First-principles data

GGA-PBEsol predicts that HfRhCo4 [F-43m] (on the lattice of NbRhCo4) (remark: without LO-TO splitting) has a highest phonon wavenumber at q = 0 (without LO–TO splitting) of 390 1/cm.
r2SCAN+rVV10 predicts that C7H6BrCl [Pna21] has an average C Bader charge of -0.01 e, an average H Bader charge of 0.08 e, an average Br Bader charge of -0.09 e and an average Cl Bader charge of -0.32 e.
r²SCAN gives TiNbSn4 [I4/mcm] a ρλ product along the least favorable axis of 23.1 ×10⁻¹⁶ Ω m².
AM05 gives hexagonal chromium monohydride [P63/mmc] an isotropic shear modulus of 177 GPa, an isotropic Young's modulus of 436 GPa, a Poisson's ratio (polycrystalline average) of 0.231, a stiffness matrix element C11 of 473 GPa, a stiffness matrix element C12 of 179 GPa and a stiffness matrix element C13 of 153 GPa.
r²SCAN predicts that Cu3Ag2Zn4 [C2/m] has a ratio of absorption cross-section to particle volume for a small sphere suspended in water at wavelengths of 400 to 700 nm of 23 μm²/μm³ and a ratio of absorption cross-section to particle volume for a small sphere suspended in water at wavelengths of 700 to 1350 nm of 0.72 μm²/μm³.
r²SCAN predicts that EuNpP2 [R-3m] has an imaginary part of the dielectric function at 633 nm of 8.9.
r²SCAN predicts that Zn3Ti2N4 [Pmc21] has a density of 5.20 g/cm3, a formation energy with respect to competing phases of 39 meV atom⁻¹, an energy of cohesion of 4.57 eV atom⁻¹ and a DOS at EF of 0.04 per eV per atom.
r2SCAN with HSE06 band edges gives an O self-interstitial (O_i) in T-yttrium tantalate [I41/a] a zero-phonon line energy E_ZPL for capture of an electron by the defect with charge 0 of 3.53 eV.
r2SCAN+rVV10 gives C10H12O3 [P-1] an electron effective mass at 6° from the b axis of 2.9 m₀, a me* at 33° from [10−1] of 5.6 m₀ and a me* at 17° from [101] of 6.5 m₀.
HSE gives KPuTiO5 [C2/c] a calculated bandgap of 2.51 eV.
r²SCAN gives Sc4ZrC4 [I4/m] an electronic DOS in a window of about ±0.2 eV centered on the Fermi energy of 0.661 states/eV per atom.
HSE gives HfMoN2 [Pnma] a net magnetic moment μ of 0.00 Bohr magnetons per atom.
r2SCAN+U predicts that CaNi2Fe(PO4)3 [Imma] has an average on-site force constant of Ca of 60 N/m, an average on-site force constant of Ni of 209 N/m, an average on-site force constant of Fe of 291 N/m, an average on-site force constant of P of 982 N/m and an average on-site force constant of O of 342 N/m.
HSE gives CsSc(HPO4)2 [P21/c] a calculated direct gap Eg^dir of 7.13 eV and a bandgap calculated with spin–orbit coupling (SOC) of 7.13 eV.
r2SCAN+rVV10 shifted to the HSE06 gap predicts that TlSrVS4 [P21/m] has a refractive index at 589 nm in a direction 40° from the a axis of 2.75, a 589 nm refractive index for polarization 22° off the c-axis of 2.82 and a refractive index nb at 589 nm of 2.88.
r²SCAN predicts that Mn4Nb8O7 [Cmmm] has a density of 7.34 g/cm3, a formation energy with respect to competing phases of 40 meV atom⁻¹, an energy of cohesion of 6.04 eV atom⁻¹ and a DOS at EF of 0.39 per eV per atom.